DFT results

Within PBEsol, Tl₂LiAgI₂Cl₂ (No. 25) is found to have a unit cell volume of 241.5 Å³ and a number of atoms in the cell of 8.
Within SevenNet-l3i5 (machine-learned potential), HfZrO₄ (No. 4) is found to have a unit cell volume (12 atoms) of 143.5 Å³.
MgAgCu₂ (No. 119) was studied in r2SCAN+D4, where its cell volume (8 atoms) equals 114.3 Å³.
BaPbTiSnO₆ (No. 47) was studied in PBEsol, where its unit cell volume (10 atoms) equals 130.4 Å³.